Simulation summary

compound  space group  case  theory  remark  result
Cd$_2$P$_3$Cl  #15  -  r²SCAN with spin–orbit coupling  -  undoped conductivity over relaxation time (best conducting, 900 K) 0.00095 ×10¹⁸ per Ω m s; undoped conductivity over relaxation time (second, 900 K) 0.00078 ×10¹⁸ per Ω m s; undoped conductivity over relaxation time (third, 900 K) 0.00052 ×10¹⁸ per Ω m s
Ag$_2$CuAsO$_4$  #1  -  r2SCAN  -  gap slope with pressure -4.0 meV/GPa; calculated gap slope with log volume 0.28 eV; calculated least direct gap slope with log volume 0.89 eV; hydrostatic bulk modulus 71.6 GPa
Fe$_2$Ni$_9$Pd  #123  -  r2SCAN  -  site moments (Fe) 3.15 μB; site moments (Pd) 0.20 μB
NbSn$_2$S$_6$  #12  -  PBEsol  -  calculated band gap 0.00 eV
Sr2NiIrO6  P1  -  r²SCAN+U  -  highest mode slope 5.5 cm-1/GPa; highest mode Gruneisen parameter 1.10; least Gruneisen parameter of modes from 50 cm-1 0.47; bulk modulus 151 GPa
KNaS  #62  terbium-on-sodium substitution, in the growth that favours it most  r²SCAN with HSE06 band edges  further charges may be stable  formation energy with Fermi level at valence band top (charge +2) -3.84 eV; formation energy with Fermi level at valence band top (charge +1) -1.18 eV
Ba$_3$Si$_2$B$_6$O$_{16}$ (010)  #2  top layer Ba, then O  r2SCAN  -  filled surface states above valence top 0.39 eV; tensile surface stress averaged over directions -0.6 N/m
B1 strontium selenide  -  sodium-on-strontium substitution  r²SCAN+rVV10 with HSE06 band edges  further charges may be stable  emission width at 300 K (electron capture at charge 0) 0.33 eV
ordered HgAs$_{0.75}$P$_{1.25}$  #1  -  strained cells' levels (r²SCAN, without spin-orbit coupling)  -  holes' deformation potential 0.6 eV
TlSi$_3$As$_3$  #55  -  r²SCAN+rVV10  -  electrons per atom (filled shells, Tl 6s) 1.9; band centre from the valence band top (filled shells, Tl 6s) -5.50 eV; electrons per atom (filled shells, Tl 6p) 1.0; electrons per atom (filled shells, Si 3p) 2.6; electrons per atom (filled shells, As 4s) 1.6; band centre from the valence band top (filled shells, As 4s) -11.10 eV
Mg$_2$RhAu  #123  -  MACE-MPA-0 (machine-learned potential)  -  formation energy -0.57 eV per atom
Ba$_3$RhIn$_2$  #15  -  r2SCAN  -  field gradient Vzz (Rh) -15.8 ×10²¹ V/m²; field gradient's asymmetry (Rh) 0.06; field gradient Vzz (In) -16.1 ×10²¹ V/m²; field gradient's asymmetry (In) 0.40; quadrupole coupling size (In) 301 MHz; highest NQR line (In) 49.5 MHz
NdThGeTaO$_8$  #82  -  r²SCAN, of the electrons alone, at long wavelengths  -  birefringence 0.037; refractive index 2.052
brownmillerite Sr$_2$ScGaO$_5$  -  -  r2SCAN  -  static dielectric constant 15.7
Ga$_2$RuOS$_2$  #14  -  r²SCAN+rVV10  -  formation energy -0.84 eV per atom
RbY(SeO$_3$)$_2$  #62  -  r2SCAN  -  static dielectric constant 8.0
InNbB$_2$O$_6$  #31  -  r2SCAN  -  electrons per atom (filled shells, In 5s) 1.8; band centre from the valence band top (filled shells, In 5s) -1.52 eV; electrons per atom (filled shells, In 5p) 0.5; band centre from the valence band top (filled shells, In 5p) -2.95 eV; electrons per atom (filled shells, Nb 4d) 2.6; band centre from the valence band top (filled shells, Nb 4d) -4.60 eV
V$_2$PtSi$_2$  #71  on the lattice of V2NiSi2  PBEsol  -  lowest optical phonon at the zone centre (negative if imaginary) 106.9 cm⁻¹
monoclinic CuNbO$_3$(021) with a hexagonal Mg(0001) overlayer  -  -  r²SCAN+rVV10 with HSE06 band edges  this method failed a lab check: a barrier's change between two metals on one substrate  electron barrier 0.229 eV; hole barrier 2.01 eV
LaYMg$_2$  #123  -  r2SCAN  -  field gradient Vzz (Mg) -0.05 ×10²¹ V/m²; field gradient's asymmetry (Mg) 0.00; quadrupole coupling size (Mg) 0.255 MHz; highest NQR line (Mg) 0.077 MHz
SrAg$_2$Al$_{10}$  #69  -  r2SCAN  -  unscreened plasma energy of free electrons 6.27 eV; least unscreened plasma energy over polarisations 5.00 eV; lowest plasmon 13.94 eV; plasmonic quality −ε1/ε2 at 633 nm 0.84; sunlight absorbed by an opaque piece 20 %; daylight through a 10 nm film 12 %
CsAgI$_2$Br$_6$  #1  -  r²SCAN+rVV10  -  energy above hull 68 meV/atom; cohesive energy 2.09 eV/atom; density 4.42 g/cm³; formation energy with spin-orbit coupling -0.512 eV/atom
HfSeH$_2$  #160  neutral hydrogen monovacancy (site 1 of 2), 32-atom cell  HSE06  doubtful  net spin moment of the cell 0.500 μB; largest spin moment on one atom 0.081 μB
BaTeS$_3$  #62  sulfur interstitial  r²SCAN+rVV10 with HSE06 band edges  further charges may be stable  zero phonon line (electron capture at charge +2) 1.86 eV; relaxation energy (electron capture at charge +2) 1.16 eV; mean phonon energy (electron capture at charge +2) 14 meV; lower bound on the Huang Rhys factor (electron capture at charge +2) 83.5; classical barrier to nonradiative capture (electron capture at charge +2) 0.11 eV; emission peak if radiative (electron capture at charge +2) 0.70 eV